Compound & Symmetry & System & Theory & Result \\
\hline
In2GaF8 & C2/m & - & r2SCAN & theoretical E$_g$ 0.00 eV \\
tetragonal LaNiAgP$_2$ & P4/nmm & - & r2SCAN & bare conduction-electron plasma energy E$_p$ 2.92 eV; smallest eigenvalue of the unscreened plasma frequency tensor 2.73 eV; energy of the lowest-lying plasmon 15.64 eV; solar absorptivity of the opaque material 53 %; visible light transmittance of a 10 nm film 29 %; hyperbolic bandwidth 0.00 eV \\
YRh2PdB & P4/mmm & - & r2SCAN & bulk elastic modulus 185 GPa \\
monoclinic LaRhTiO$_6$ & C2 & - & r²SCAN shifted to the HSE06 gap & theoretical offset of the absorption onset above the band gap 0.03 eV; absorption threshold for vertical transitions at α = 10 μm⁻¹ 1.85 eV; direct optical absorption coefficient α at λ = 589 nm 16 per μm; η$_{max}$ of an ideal 0.5 μm thick solar cell (direct transitions only) 24.4 % \\
cubic VCoSb & F$\bar{4}$3m & - & r2SCAN & formation energy per atom -0.18 eV/atom \\
rhombohedral CsCuBe$_2$F$_8$ & R$\bar{3}$ & - & r2SCAN & hull distance 17 meV per atom; atomisation energy per atom 4.44 eV/atom; theoretical density 3.55 g/cc \\
monoclinic Sc$_2$Ga$_3$HO$_6$F & P2/m & temperature: 300 & r2SCAN & phonon thermal conductivity along the c axis at room temperature from r2SCAN Boltzmann transport calculations 5.80 W/mK \\
triclinic C$_{11}$H$_7$ClFN$_3$O & P$\bar{1}$ & - & r²SCAN+rVV10 & unsigned quadrupole coupling constant (QCC) of Cl 68.9 MHz; highest ν$_{NQR}$(Cl) 34.5 MHz; principal component of the electric field gradient at the fluorine site 27.3 ×10²¹ V/m²; electric field gradient asymmetry η at the fluorine nucleus 0.21 \\